Simulation summary

r²SCAN gives AuAl<sub>2</sub> with 4/14 substitution of Al atoms by Zn a volume change vs. the unreacted elements of 12.1 %, a Δ<sub>f</sub>H of -0.386 eV/atom and an E<sub>hull</sub> (compound itself excluded from the hull) of 0.016 eV/atom. r²SCAN gives PdBi a volume change vs. the unreacted elements of -12.6 %, a Δ<sub>f</sub>H of -59.0 kJ/mol, an E<sub>hull</sub> (compound itself excluded from the hull) of -14.8 kJ/mol, a Young's modulus of elasticity of 72.0 GPa, an incompressibility of 99 GPa and a shear modulus (μ) of 26 GPa. r²SCAN predicts that Co3Sn2 with Zn on 3 of 8 Sn sites (remark: it fails the test of stability) has a volume change vs. the unreacted elements of -6.11 %, a Δ<sub>f</sub>H of 0.0748 eV/atom and an E<sub>hull</sub> (compound itself excluded from the hull) of 0.0933 eV/atom. r²SCAN predicts that Cu<sub>3</sub>Sn co-doped with Ni (6 of 30 Cu sites) and Ga (2 of 10 Sn sites) has a volume change vs. the unreacted elements of -10.59 %, a Δ<sub>f</sub>H of -0.0558 eV/atom and an E<sub>hull</sub> (compound itself excluded from the hull) of 0.0521 eV/atom.